In experiments on Pd (fcc, Fm-3m) at ambient pressure, the resistivity is 10.8 μΩ cm (273 K). DFT (PBEsol) predicts that Pd (pressurized to 20 GPa) has an electrical resistivity at 300 K of 5.9 μΩ·cm.

DFT (r2SCAN) predicts that Zr3C (P63/mmc, hexagonal) has an electrical resistivity at 300 K of 38.2 μΩ·cm.

DFT (PBEsol) predicts that CoTe (P63/mmc, hexagonal) has an electrical resistivity at 300 K of 18.3 μΩ·cm.

DFT (PBEsol) gives NbTa2 (P-3m1) an electrical resistivity at 300 K of 19.2 μΩ·cm.

When unstrained Ag (Fm-3m) is measured, the resistivity is 1.59 μΩ cm (DC). DFT (r2SCAN) gives Ag (Fm-3m) (-2% biaxial strain in the (001) plane) an electrical resistivity at 300 K of 1.7 μΩ·cm.

Experiment gives unstrained Al (fcc, Fm-3m) a resistivity of 2.7 μΩ cm (298 K). DFT (PBEsol) gives Al (+1% (110) biaxial strain, out-of-plane dimension fixed) an electrical resistivity at 300 K of 2.5 μΩ·cm.

DFT (PBEsol) gives Nb2Ti (P-3m1, trigonal) an electrical resistivity at 300 K of 51.9 μΩ·cm.

When LaSe (Fm-3m) is measured, the resistivity is 50 μΩ cm (NaCl type). DFT (r2SCAN) gives B1 LaSe an electrical resistivity at 300 K of 23.6 μΩ·cm.

In the lab, unstrained In2Au (Fm-3m) shows a resistivity of 6.3 μΩ cm (273 K). DFT (PBEsol) gives blue gold (In2Au) (-0.8% (001) biaxial strain) an electrical resistivity at 300 K of 7.7 μΩ·cm.

DFT (PBEsol) gives L12 Al3Sc (Pm-3m, cubic) (-3% (110) biaxial strain) an electrical resistivity at 300 K of 5.9 μΩ·cm.

DFT (PBEsol) predicts that Al5CuMoW (P4/mmm, tetragonal) (remark: doubtful) has an electrical resistivity at 300 K of 24.1 μΩ·cm.

DFT (r2SCAN) predicts that TiBH (R-3m, rhombohedral) has an electrical resistivity at 300 K of 11.8 μΩ·cm.

DFT (PBEsol) predicts that ordered Hf0.25Zr0.75C (P4/mmm, tetragonal) has an electrical resistivity at 300 K of 17.1 μΩ·cm.

In the lab, OsO2 (P42/mnm) shows a resistivity of 60 μΩ cm (single crystal, 300 K, approximate value). DFT (r2SCAN) gives rutile OsO2 an electrical resistivity at 300 K of 19.2 μΩ·cm.

DFT (PBEsol) gives BaCu2In3 (P6/mmm) an electrical resistivity at 300 K of 16.9 μΩ·cm.

DFT (PBEsol) predicts that infinite-layer CuCaO2 has an electrical resistivity at 300 K of 6.3 μΩ·cm.